Calculated properties

Within HSE06 with spin-orbit coupling where it matters, averaged at 300 K, over all directions, CsInTe2 (I-4m2) (carriers: both) is found to have a ⟨mh*⟩ (HSE06) of 0.95 mₑ.
Within HSE06 with spin-orbit coupling where it matters, averaged at 300 K, over all directions, half-Heusler titanium nickel tin (carriers: holes) is found to have a ⟨mh*⟩ (HSE06) of 1.27 mₑ.